Fe2BrF5 in P4/nbm; r2SCAN+rVV10; energy gain of the FM state over the most stable alternative spin configuration -225 meV per magnetic atom
Mn3CrO8 in P1, #1; r2SCAN+U; energy gain of the FM state over the most stable alternative spin configuration -14 meV per magnetic atom